Simulation summary

With PBEsol+DMFT, we obtain for tetragonal Nb$_{2}$GeAs$_{3}$ (P$\bar{4}$m2) a γ of 3.954 mJ/(mol K²).
With r2SCAN, we obtain for hexagonal LaAu$_{2}$Zn$_{3}$ (P6/mmm) an E$_{hull}$ of 5 meV per atom, a cohesive energy of the solid of 3.07 eV per atom, a density of states at the Fermi level of 0.52 per eV per atom, a Sommerfeld constant without mass enhancement of 7.38 mJ/(mol K²), a density ρ of 10.53 g cm⁻³ and an energy of formation including the spin-orbit interaction of -0.553 eV per atom.